- Cd2Pb4S3SeTe2 (space group Cm): GGA-PBEsol electron band mass 0.22 m_e
- CdHg2S4Zn (space group I-4), carriers: both: HSE06 with spin-orbit coupling where it matters, over all directions electron band mass 0.14 m_e
- AlO4V (space group Cmcm): DFT-LDA electron band mass 2.17 m_e
- C21H14N2O (space group P2_1): r2SCAN+rVV10 electron band mass 13.00 m_e
- Ag2K2S4Th (space group C2/m): r2SCAN+rVV10 electron band mass 0.77 m_e
- NaAlS2 (space group P-3m1): DFT-LDA electron band mass 0.46 m_e
- Ba6SSe3Te2 (space group C2/m): EV93 (remark: doubtful) electron band mass 0.46 m_e
- Li3Mo(PO4)2 (space group C2/m): r2SCAN+U electron band mass 7.70 m_e
- CdCrO4 (space group C2/m): r2SCAN meta-GGA electron band mass 3.70 m_e
- Li2Al2Se3Te (space group C2): WC electron band mass 0.25 m_e
- F2FrK (space group R-3m): TASK electron band mass 0.44 m_e
- NaO2Se (space group P2/c): r2SCAN+rVV10 electron band mass 1.00 m_e
- Cd2GeO4 (space group Fddd): r2SCAN meta-GGA electron band mass 0.25 m_e [expt.: Cd2GeO4 (amorphous): electron mass 0.33 m_e]
- Br6KNaPb2 (space group R3): r2SCAN+rVV10 electron band mass 0.87 m_e
- C12H10P2Te2 (space group P1), under an applied pressure of 6 GPa: rVV10 (remark: doubtful: the gap is so narrow that the bands may be inverted) electron band mass 2.07 m_e
- Cd4HgZnS6 (space group P3m1): DFT-LDA electron band mass 0.10 m_e
- C32H28N2O6S2 (space group P-1): r2SCAN+rVV10 electron band mass 5.90 m_e
- C16H26FeSe2Si2 (space group P-1): r2SCAN+rVV10 electron band mass 12.00 m_e
- AlF3 (space group Cmcm): r2SCAN meta-GGA electron band mass 0.59 m_e
- Al2O4Sr (space group Fd-3m): mTASK electron band mass 0.39 m_e
- HgMg2SSe2 (space group P3m1): r2SCAN+D3(BJ)+SOC electron band mass 0.14 m_e
- HMgPRa (space group P3m1): SOGGA electron band mass 0.30 m_e
- S5Sb2Sr2 (space group Ima2): r2SCAN+rVV10 electron band mass 0.25 m_e
- GaHSiSr (space group P3m1), +2.4% (10-10) biaxial strain, out-of-plane dimension fixed: GGA-PBEsol (remark: doubtful: two programs disagree under PBEsol) electron band mass 0.24 m_e
- Au2Br8Ca (space group I422): r2SCAN+rVV10 electron band mass 0.50 m_e
- Dy3FeGaSe7 (space group P6_3): r2SCAN meta-GGA electron band mass 5.70 m_e
- GaInO3 (space group R-3), carriers: electrons: HSE06 with spin-orbit coupling where it matters, over all directions electron band mass 0.23 m_e
- C10H11F3O2S (space group P2_1): r2SCAN+rVV10 electron band mass 2.20 m_e
- AlPRb (space group C2/m), +0.8% uniaxial strain parallel to [010]: HSE06 hybrid DFT electron band mass 0.45 m_e
- BaCa4Te3Se2 (space group Cm), -1.2% biaxial strain in the (010) plane: r2SCAN meta-GGA (remark: doubtful) electron band mass 0.39 m_e
- F12FeGe2Mn3 (space group C2): LDA+U electron band mass 1.43 m_e
- F6Li2Si (space group P321): r2SCAN meta-GGA electron band mass 0.67 m_e